BaMg4Si3 [P4/mmm] by the RPA on formation and cohesion (on r2SCAN's orbitals) → E_coh (RPA) 2.93 eV per atom, RPA energy of formation ΔEf -0.35 eV per atom
Sc3Li2AsS4 [R-3m, no. 166] by the RPA on formation and cohesion (on r2SCAN's orbitals) → E_coh (RPA) 4.74 eV per atom
Ca2SrBaSi2O8 [P-3, no. 147] by the RPA on formation and cohesion (on r2SCAN's orbitals) → E_coh (RPA) 5.76 eV per atom, RPA energy of formation ΔEf -3.26 eV per atom
Ti4Os3Be [P4/mmm] by the RPA on formation and cohesion (on r2SCAN's orbitals) → E_coh (RPA) 6.53 eV per atom